Calculated properties

Within LDA, B2 CoSi is found to have a unit-cell volume of 20.26 Å³ and a number of atoms in the cell of 2.
Within r²SCAN+D3, Ba3Er2P4S16 (Pbcn) is found to have a volume of the conventional unit cell of 2446 Å³, a number of formula units Z of 4 and a volume per atom of 24.46 Å³.
hexagonal CoPd₃ (P6₃/mmc, No. 194) was studied in r2SCAN, where its unit-cell volume equals 113.7 Å³ and its number of atoms in the cell equals 8.
Within r2SCAN, trigonal MgZn₇SSe₇ (P3m1, No. 156) is found to have a unit cell volume of 364.3 Å³ and a number of formula units Z of 1.
Within PBEsol, cubic LiAlC (F4̄3m, No. 216) (remark: doubtful) is found to have a unit-cell volume of 117.0 Å³ and a number of atoms in the cell of 12.
Within PBE, MgNbC2 (P4/mmm) is found to have a unit-cell volume (Z = 1) of 45.41 Å³ and a volume per atom of 11.35 Å³.
Within PBEsol, tetragonal Al₄NPAs₂ (I4̄, No. 82) is found to have a unit cell volume (Z = 2) of 292.6 Å³.
Within PET-MAD-S 1.6 (machine-learned potential), L10 TiGa is found to have a unit cell volume (Z = 1) of 30.97 Å³ and a volume per atom of 15.48 Å³.
Na7Co2O6 (C2/c) was studied in MS2, where its volume of the unit cell equals 841.2 Å³ and its number of formula units Z equals 4.
Within SCAN+rVV10, tetragonal Ag₄Mg₅Ga (P4/mmm, No. 123) (remark: doubtful: it relaxed to a cell whose proportions differ from the given one's by over 8%) is found to have a volume of the unit cell of 174.6 Å³, a number of formula units Z of 1 and a volume per atom of 17.46 Å³.
Within r²SCAN-L, tetragonal MgHf₂Ti (P4/mmm, No. 123) is found to have a conventional cell volume (Z = 1) of 83.36 Å³.
Within SevenNet-l3i5 (machine-learned potential), tetragonal TaZrC₂ (P4/nmm, No. 129) is found to have a volume of the unit cell (Z = 2) of 97.87 Å³.
Within SOGGA, Cs4MgCdSn2 (C2/m) is found to have a conventional cell volume of 703.3 Å³ and a number of formula units Z of 2.
rhombohedral PbIn (R3̄m, No. 166) was studied in PBE, where its cell volume (hexagonal axes) equals 179.2 Å³ and its number of atoms in the cell equals 6.
Within PBE+D3(BJ), CdI2-type PtSe₂ is found to have a unit-cell volume of 59.30 Å³ and a number of formula units Z of 1.
Within LDA, trigonal TiRhAl₂ (P3m1, No. 156) is found to have a conventional cell volume (4 atoms) of 59.37 Å³.